Computed values

We ran r²SCAN on tin-119 Mössbauer spectra of tetragonal SnGa<sub>5</sub>Ag in P4/mmm and found that its Sn IS vs. CaSnO<sub>3</sub> or SnO<sub>2</sub> is 2.58 mm/s, its tin quadrupole splitting Δ is 0.07 mm/s, its principal EFG component V<sub>zz</sub> at the Sn site is -0.87 ×10²¹ V/m² and its asymmetry parameter of the electric field gradient at Sn is 0.00. When tin-119 Mössbauer spectra of triclinic Sn<sub>2</sub>CrBaF<sub>8</sub> in P-1 is calculated with r2SCAN+rVV10, the Sn IS vs. CaSnO<sub>3</sub> or SnO<sub>2</sub> is 3.53 mm/s, the tin quadrupole splitting Δ is 1.20 mm/s, the principal EFG component V<sub>zz</sub> at the Sn site is -14.1 ×10²¹ V/m² and the asymmetry parameter of the electric field gradient at Sn is 0.39.